Computed values

Crystal; Symmetry; Case; Functional; Remark; Result
PrLuSe3; Cmcm, No. 63; -; r2SCAN+rVV10; -; "average volume of praseodymium atoms by Bader partitioning 20.3 Å³; average volume of lutetium atoms by Bader partitioning 14.3 Å³; average volume of selenium atoms by Bader partitioning 31.8 Å³"
RbCuMnBr6; C2, No. 5; -; r2SCAN with spin–orbit coupling; -; spin magnetisation 0.20 T
GePN3; P21, No. 4; -; DFT (r2SCAN); signs depend on the cell's orientation; "second-harmonic generation coefficient d23 5.83 pm/V; second-harmonic generation coefficient d22 -4.51 pm/V; second-harmonic generation coefficient d16 1.75 pm/V; second-harmonic generation coefficient d14 -1.27 pm/V"
TaAl7; Fm-3m, No. 225; -; DFT (r2SCAN); -; E_form -0.06 eV per atom
BaZnAl; P-6m2, No. 187; -; DFT (r2SCAN); -; average volume per atom 30.0 Å³ per atom
In2SeS; R3m, No. 160; mobile electrons; HSE06 with spin–orbit coupling; -; "peak relaxation-time-normalized power factor at 300 K 21 ×10¹⁰ W/(m K² s); peak relaxation-time-normalized power factor at 600 K 66 ×10¹⁰ W/(m K² s); peak relaxation-time-normalized power factor at 900 K 110 ×10¹⁰ W/(m K² s)"
a-Ga7Ge8Si10Te75; -; -; r2SCAN+D3; a learned potential made the glass; ΔE_f -0.006 eV per atom
Ce2PuN2Se2; C2/m, No. 12; -; DFT (r2SCAN); -; "J_s 0.46 T; spin polarization P at the Fermi energy 100 %"
HfTiO4; P21212; -; DFT (r2SCAN); -; "average volume of hafnium atoms by Bader partitioning 9.9 Å³; average volume of titanium atoms by Bader partitioning 7.0 Å³; average volume of oxygen atoms by Bader partitioning 12.6 Å³"
PtAuAg2; P4mm, No. 99; -; MACE-MPA-0 (machine-learned potential); -; lowest zone-centre optic mode frequency (negative when imaginary) 65.47 1/cm
Tl3Mn2VSe6; C2/m, No. 12; -; DFT (r2SCAN); -; average volume per atom 23.8 Å³ per atom
Rh4Sn3Ge; Pm, No. 6; -; DFT (r2SCAN); -; theoretical E_g^SOC 0.00 eV
CuC3N3H4Br; P-1; -; r2SCAN+rVV10 shifted to the HSE06 gap; -; "long-wavelength index of refraction 1.80; electronic dielectric constant 3.25; n at 589 nm 1.84; long-wavelength birefringence 0.225; Δn(589 nm) 0.250; Abbe no. 25"
VOI; Pmmn; -; r2SCAN+U+rVV10 shifted to the HSE06 gap; -; "theoretical absorption threshold measured from the band-gap energy 0.16 eV; photon energy hν at the 10 per micron onset of direct absorption 3.34 eV; coefficient of direct absorption for 589 nm light 3.0 per μm; limiting efficiency of a 0.5-micrometre-thick solar cell based on the direct absorption spectrum 22.0 %"
Sr4Nd4Ga3AlO16; C2; -; DFT (r2SCAN); -; average volume per atom 12.9 Å³ per atom
Li4Ca3Sn2N6; C2/m; -; r2SCAN shifted to the HSE06 gap; -; "n(589 nm) at 40° from c 2.34; RI at 589 nm (along b) 2.48; n(589 nm) at 36° from the a axis 2.49"